First-principles data

| Formula | Symmetry | Theory | Result |
|---|---|---|---|
| Zr2As3Se | P4mm | r2SCAN | Zr 4d projected DOS at the Fermi level (states/eV per Zr atom) 0.31; As 4s projected DOS at the Fermi level (states/eV per As atom) 0.027; As 4p projected DOS at the Fermi level (states/eV per As atom) 0.13; Se 4p projected DOS at the Fermi level (states/eV per Se atom) 0.061 |
| AgGa3Al | P63mc, hexagonal | r2SCAN | Ag 4d projected DOS at the Fermi level (states/eV per Ag atom) 0.052; Ga 4s projected DOS at the Fermi level (states/eV per Ga atom) 0.12; Ga 4p projected DOS at the Fermi level (states/eV per Ga atom) 0.25; Al 3p projected DOS at the Fermi level (states/eV per Al atom) 0.22 |
| Ca2NiRuSn4 | Amm2, orthorhombic | r2SCAN | Ca 3d projected DOS at the Fermi level (states/eV per Ca atom) 0.23; Ni 3d projected DOS at the Fermi level (states/eV per Ni atom) 0.34; Ru 4d projected DOS at the Fermi level (states/eV per Ru atom) 0.72; Sn 5s projected DOS at the Fermi level (states/eV per Sn atom) 0.045; Sn 5p projected DOS at the Fermi level (states/eV per Sn atom) 0.26 |
| La2RhZn3 | Pmm2 | r2SCAN | La 5d projected DOS at the Fermi level (states/eV per La atom) 1.12; La 4f projected DOS at the Fermi level (states/eV per La atom) 0.13; Rh 4d projected DOS at the Fermi level (states/eV per Rh atom) 0.30; Zn 3d projected DOS at the Fermi level (states/eV per Zn atom) 0.011 |